rhombohedral tungsten disulphide by PBEsol+D3(BJ) → volume of the unit cell (hexagonal axes) 147.7 Å³, number of atoms in the cell 9
Sn3Ge4SiC2 (Cm, No. 8) by PBE → volume of the unit cell (20 atoms) 424.7 Å³
Ag4SiGeSe6 (Cm, No. 8) by PBE0 → volume of the unit cell (24 atoms) 608.9 Å³, volume per atom 25.37 Å³
Al3B4N6As (R3m, No. 160) by PET-MAD-S 1.6 (machine-learned potential) → volume of the unit cell (hexagonal axes) 375.1 Å³, number of formula units Z 3